Calculated properties

Compound; Space group; Functional; Mean Bader charge on sodium atoms [e]; Mean Bader charge on tellurium atoms [e]; Mean Bader charge on oxygen atoms [e]; Mean Bader charge on fluorine atoms [e]
rhombohedral Na3TeO3F3; R3, rhombohedral; r2SCAN; 0.90; 3.44; -1.27; -0.77